Computed values

When the (001) surface plane of monoclinic Pb3Tb14Se24 (lead terbium selenide) (space group C2) is calculated with band alignment in G0W0 (on r2SCAN's bands) (remark: 4f levels left out), the surface ionisation energy by G0W0 at the most stable face is 6.24 eV and the surface electron affinity by G0W0 is 3.38 eV.
We ran band alignment in G0W0 (on r2SCAN's bands) on a monoclinic Sr(C3HO4N4)2·4H2O(110) slab (space group C2/c) (remark: about 0.8 eV more on a face of like energy) and found that its surface ionisation energy by G0W0 at the most stable face is 8.22 eV and its surface electron affinity by G0W0 at the most stable face is 3.82 eV.